Computed values

With r2SCAN, we obtain for HfCoNi2 (space group P4/mmm) an E above hull of 85 meV/atom, an E_coh of 5.43 eV atom⁻¹, a density of states at the Fermi energy of 0.52 per eV per atom, an unrenormalised electronic heat capacity coefficient of 4.96 mJ/(mol K²), a volumetric mass density of 11.71 g/cc and an energy of formation including the spin-orbit interaction of -0.337 eV atom⁻¹. With r2SCAN, we obtain for intermetallic TiCoZn (space group P4mm, #99) an E above hull of 64 meV/atom, an E_coh of 3.88 eV atom⁻¹, a density of states at the Fermi energy of 0.36 per eV per atom, an unrenormalised electronic heat capacity coefficient of 2.52 mJ/(mol K²) and a volumetric mass density of 7.06 g/cc. With r2SCAN+rVV10, we obtain for GeP3 (space group R-3m, #166) an E above hull of 16 meV/atom, an E_coh of 3.67 eV atom⁻¹, a density of states at the Fermi energy of 0.20 per eV per atom, an unrenormalised electronic heat capacity coefficient of 1.88 mJ/(mol K²) and a volumetric mass density of 3.86 g/cc. Calculations on V4Ru5Cu (space group P4/mmm) with r2SCAN yield an E above hull of 33 meV/atom, an E_coh of 5.67 eV atom⁻¹, a density of states at the Fermi energy of 0.64 per eV per atom, an unrenormalised electronic heat capacity coefficient of 15.1 mJ/(mol K²) and a volumetric mass density of 9.70 g/cc. Calculations on intermetallic Ba2MgCu2 (space group P4/mbm, #127) with r2SCAN yield an E above hull of 108 meV/atom, an E_coh of 2.68 eV atom⁻¹, a density of states at the Fermi energy of 0.72 per eV per atom, an unrenormalised electronic heat capacity coefficient of 8.45 mJ/(mol K²) and a volumetric mass density of 4.62 g/cc. With r2SCAN, we obtain for intermetallic Pd3Zn2Al (space group P-3m1, #164) an E above hull of 13 meV/atom, an E_coh of 3.83 eV atom⁻¹, a density of states at the Fermi energy of 0.36 per eV per atom, an unrenormalised electronic heat capacity coefficient of 5.16 mJ/(mol K²) and a volumetric mass density of 9.42 g/cc. With r2SCAN, we obtain for Li4AgCu3F12 (lithium silver copper fluoride) (space group Im-3, #204) an E above hull of 19 meV/atom, an E_coh of 3.85 eV atom⁻¹, a density of states at the Fermi energy of 0.61 per eV per atom, an unrenormalised electronic heat capacity coefficient of 28.8 mJ/(mol K²) and a volumetric mass density of 4.59 g/cc. With r2SCAN+rVV10, we obtain for LiBiSn2Se4 (lithium bismuth tin selenide) (space group P2/m, #10) an E above hull of 45 meV/atom, an E_coh of 3.35 eV atom⁻¹, a density of states at the Fermi energy of 0.03 per eV per atom, an unrenormalised electronic heat capacity coefficient of 0.56 mJ/(mol K²), a volumetric mass density of 6.29 g/cc and an energy of formation including the spin-orbit interaction of -0.581 eV atom⁻¹.